First-principles data

C3H5N9O3 in P2_1
functional: r2SCAN+rVV10
C46: -2.1 GPa